2H-CuYO2, (21-30) facet, CuO2-terminated, with 2 Y beneath | DFT (r2SCAN) | Δz of surface Cu (positive away from the slab center): -0.08 Å | Δz of surface O (positive away from the slab center): -0.06 Å
In3IrSc3Si2 (space group P-62m, #189) | DFT (r2SCAN) | In NQCC (absolute value): 244 MHz | highest zero-field quadrupole resonance frequency of the In nuclei: 39.9 MHz | asymmetry parameter of the electric field gradient at Si: 0.00
C22H34Cu2I2O4S4 (space group C2/m, #12) | r2SCAN+rVV10 | shear elastic modulus: 8.0 GPa | modulus of elasticity in tension: 20.2 GPa | Poisson coefficient: 0.26 | ρ: 2.13 g/cm³ | inverse volume compressibility: 13.5 GPa | universal anisotropy index A^U: 0.50
InMgF5 (space group C2/c, #15), conduction electrons | HSE06 + spin-orbit coupling | Seebeck coefficient at 300 K and a carrier concentration of 1e+18 cm⁻³: -421 uV/K | Seebeck coefficient at 300 K and a carrier concentration of 1e+19 cm⁻³: -229 uV/K | Seebeck coefficient at 300 K and a carrier concentration of 1e+20 cm⁻³: -77 uV/K
IrSrSi2 (space group Cmcm, #63) | DFT (r2SCAN) | ħω_p: 4.84 eV | vF,rms: 6.58 ×10⁵ m/s | bulk resistivity × electron mean free path: 14.4 ×10⁻¹⁶ Ω m² | lowest Drude plasma frequency: 3.02 eV | largest principal plasma frequency: 6.32 eV | resistivity–mean free path product along the best axis: 8.27 ×10⁻¹⁶ Ω m²
potassium tetrachloropalladate (K2PdCl4) (space group P4/mmm, #123), valence-band holes | HSE06 + spin-orbit coupling | peak thermoelectric power factor per relaxation time at 300 K: 18 ×10¹⁰ W/(m K² s) | peak thermoelectric power factor per relaxation time at 600 K: 22 ×10¹⁰ W/(m K² s) | peak thermoelectric power factor per relaxation time at 900 K: 20 ×10¹⁰ W/(m K² s)
C16H20N6O8Zn (space group P-1) | r2SCAN+rVV10 | formation energy per atom: -0.43 eV atom⁻¹
CdSnP2 (100)/CuBr (100), lattice match 2 | r2SCAN+rVV10 | work of separation W_sep: 0.95 J/m² | closest atomic contact across the interface: 2.16 Å | interfacial dipole shift: -0.42 eV
Cd2Be2STe3 (space group P-4m2, #115) | DFT (r2SCAN) | lowest zone-center optical phonon frequency (negative if imaginary): 26.64 cm^-1 | mean electronic dielectric constant ε∞: 7.077 | static refractive index n(0) averaged over directions: 2.660
pyrochlore lutetium titanate (space group Fd-3m, #227), -0.5% strain applied along the [001] axis | hybrid DFT (HSE06) | theoretical min. direct gap: 4.324 eV
ScH2I3 (space group P6_3/mmc, #194) | r2SCAN+rVV10 shifted to the HSE06 gap | n(E ⊥ c) at 589 nm: 2.10 | index of refraction for c-polarized light (589 nm): 2.34
Sc6Sb3TeSe2 (space group C2/m, #12) | DFT (r2SCAN) | avg. Bader vol. (Sc): 12.1 Å3 | avg. Bader vol. (Sb): 37.3 Å3 | avg. Bader vol. (Te): 37.2 Å3 | avg. Bader vol. (Se): 31.6 Å3
HfAg (space group P4/nmm) | r2SCAN+rVV10 | volume per atom: 19.1 Å^3/atom
Sn4AsTe2S (space group P2/m, #10) | r2SCAN+rVV10 | unscreened free-carrier plasma energy ħω_p: 4.17 eV | minimum unscreened plasma energy over polarizations: 4.03 eV | lowest plasmon energy: 15.46 eV | LSPR quality factor −ε′/ε″ (λ = 633 nm): 0.18 | total solar absorptance of an opaque surface: 35 % | luminous transmittance of a 10 nm thick film: 10 %
RhLaSbO6 (space group P312, #149) | hybrid DFT (HSE06) | theoretical smallest valence-to-conduction band separation at the same k-point: 1.79 eV
wurtzite-stannite Cu2ZnGeS4 (space group Pmn21), holes | HSE06 + spin-orbit coupling | Seebeck coefficient at 900 K and a carrier concentration of 1e+18 cm⁻³: 680 uV/K | Seebeck coefficient at 900 K and a carrier concentration of 1e+19 cm⁻³: 482 uV/K | Seebeck coefficient at 900 K and a carrier concentration of 1e+20 cm⁻³: 292 uV/K | Seebeck coefficient at 900 K and a carrier concentration of 1e+21 cm⁻³: 144 uV/K
Cd3BeS4 (space group I-42m), electrons | HSE06 + spin-orbit coupling | Seebeck coefficient at 900 K and a carrier concentration of 1e+18 cm⁻³: -441 uV/K | Seebeck coefficient at 900 K and a carrier concentration of 1e+19 cm⁻³: -249 uV/K | Seebeck coefficient at 900 K and a carrier concentration of 1e+20 cm⁻³: -93 uV/K
ZnRa3Ge2O8 (space group P-3m1, #164) | DFT (r2SCAN) | 3d orbital population per Zn atom (occupied states): 10 | VBM-referenced center of mass of the occupied Zn 3d partial DOS: -4.38 eV | 4s orbital population per Ge atom (occupied states): 0.5 | VBM-referenced center of mass of the occupied Ge 4s partial DOS: -6.32 eV | 4p orbital population per Ge atom (occupied states): 1.0 | VBM-referenced center of mass of the occupied Ge 4p partial DOS: -3.23 eV
RuRh2Pt (space group I-4m2) | DFT (r2SCAN) | cell parameter a: 3.816 Å | cell parameter along the c axis: 7.703 Å | ρ: 14.86 g/cm³ | average distance from each atom to its closest neighbor: 2.698 Å
a-Ge16Te63Se21 | r2SCAN+rVV10 (remark: a learned potential made the glass) | mass density: 5.208 g/cm³ | modulus of elasticity in tension: 17.097 GPa | average coordination number Z: 2.400 | average bond length: 2.632 Å | energy of formation ΔEf: 0.016 eV atom⁻¹
ordered CaAs0.25P2.75 (space group P1, #1), +1% isotropic strain within the (100) plane | DFT (LDA) | theoretical min. direct gap: 1.170 eV
ordered Mg7Ga0.5Al0.5 (space group Amm2, #38) | DFT (r2SCAN) | 4s orbital population per Ga atom (occupied states): 1.7 | occupied Ga 4s band center relative to the Fermi level: -5.95 eV | 4p orbital population per Ga atom (occupied states): 3.3 | occupied Ga 4p band center relative to the Fermi level: -2.79 eV | 3p orbital population per Al atom (occupied states): 3.2 | occupied Al 3p band center relative to the Fermi level: -2.79 eV
C24H24Cu2N6O12 (space group P-1) | r2SCAN+rVV10 | main component Vzz of the EFG tensor at Cu: -10.7 ×10²¹ V/m² | asymmetry parameter of the electric field gradient at Cu: 0.13 | Cu NQCC (absolute value): 57.1 MHz | highest zero-field quadrupole resonance frequency of the Cu nuclei: 28.6 MHz
VNi2Pd (space group I4/mmm) | DFT (r2SCAN) | ħω_p: 3.86 eV | vF,rms: 3.22 ×10⁵ m/s | bulk resistivity × electron mean free path: 11.5 ×10⁻¹⁶ Ω m² | lowest Drude plasma frequency: 3.32 eV | largest principal plasma frequency: 4.10 eV | resistivity–mean free path product along the best axis: 10.1 ×10⁻¹⁶ Ω m²